{"compound": "In4GaBi2", "space_group": "Cmmm", "method": "r2SCAN+rVV10", "DOS at E_F with SOC [per eV per atom]": 0.45}
{"compound": "NiPt6Ge", "space_group": "Fmmm", "method": "DFT-r2SCAN", "DOS at E_F with SOC [per eV per atom]": 0.76}
{"compound": "YBi2SbO8", "space_group": "Cmmm", "method": "DFT-r2SCAN", "DOS at E_F with SOC [per eV per atom]": 0.16}
{"compound": "SnMoO2", "space_group": "P2/c", "method": "r2SCAN+U", "DOS at E_F with SOC [per eV per atom]": 0.12}
{"compound": "Zr6AgAu", "space_group": "Pm-3", "method": "DFT-r2SCAN", "DOS at E_F with SOC [per eV per atom]": 1.12}
{"compound": "PbO2", "space_group": "Pnma", "method": "DFT-r2SCAN", "DOS at E_F with SOC [per eV per atom]": 0.015}
{"compound": "BaMg4Sn2", "space_group": "P42/mnm", "method": "DFT-r2SCAN", "DOS at E_F with SOC [per eV per atom]": 0.40}
{"compound": "Sr20Ta8O39", "space_group": "P1", "method": "DFT-r2SCAN", "DOS at E_F with SOC [per eV per atom]": 0.06}
{"compound": "AgAu4Zn8", "space_group": "Pmm2", "method": "DFT-r2SCAN", "DOS at E_F with SOC [per eV per atom]": 0.25}
{"compound": "eta-carbide W6Fe6C", "method": "DFT-r2SCAN", "DOS at E_F with SOC [per eV per atom]": 0.58, "E_coh with spin-orbit coupling [eV atom⁻¹]": 6.16}
{"compound": "TiPtP", "space_group": "Pnma", "method": "DFT-r2SCAN", "DOS at E_F with SOC [per eV per atom]": 0.23, "E_coh with spin-orbit coupling [eV atom⁻¹]": 5.37}
{"compound": "Zr3Ti3Sn2Si", "space_group": "P-62m", "method": "DFT-r2SCAN", "DOS at E_F with SOC [per eV per atom]": 0.53}
{"compound": "ordered W0.5Mo0.5", "space_group": "P21/m", "method": "DFT-r2SCAN", "DOS at E_F with SOC [per eV per atom]": 0.45}
{"compound": "LaHf2Co9", "space_group": "R-3m", "method": "DFT-r2SCAN", "DOS at E_F with SOC [per eV per atom]": 0.97, "E_coh with spin-orbit coupling [eV atom⁻¹]": 4.90}
{"compound": "HfZnGa", "space_group": "C2/m", "method": "DFT-r2SCAN", "DOS at E_F with SOC [per eV per atom]": 0.32}
{"compound": "LaMn2Ir3", "space_group": "P6/mmm", "method": "DFT-r2SCAN", "DOS at E_F with SOC [per eV per atom]": 0.52, "E_coh with spin-orbit coupling [eV atom⁻¹]": 5.46}
{"compound": "Cu4PtO5", "space_group": "P2/m", "method": "r2SCAN+U", "DOS at E_F with SOC [per eV per atom]": 0.31}
{"compound": "Sr4Pt4Si", "space_group": "P42/n", "method": "DFT-r2SCAN", "DOS at E_F with SOC [per eV per atom]": 0.46}
{"compound": "HfCu4Sn", "space_group": "F-43m", "method": "DFT-r2SCAN", "DOS at E_F with SOC [per eV per atom]": 0.73}
{"compound": "In2Sn7", "space_group": "P-31m", "method": "DFT-r2SCAN", "DOS at E_F with SOC [per eV per atom]": 0.49}
{"compound": "HfNbN2", "space_group": "Pbcm", "method": "DFT-r2SCAN", "DOS at E_F with SOC [per eV per atom]": 0.29, "E_coh with spin-orbit coupling [eV atom⁻¹]": 7.06}
{"compound": "LaIrAl2", "space_group": "R-3m", "method": "DFT-r2SCAN", "DOS at E_F with SOC [per eV per atom]": 0.66, "E_coh with spin-orbit coupling [eV atom⁻¹]": 5.15}
{"compound": "La4Pd12Au", "space_group": "Im-3m", "method": "DFT-r2SCAN", "DOS at E_F with SOC [per eV per atom]": 0.25}
{"compound": "NiIrSe4", "space_group": "C2/m", "method": "r2SCAN+rVV10", "DOS at E_F with SOC [per eV per atom]": 0.35}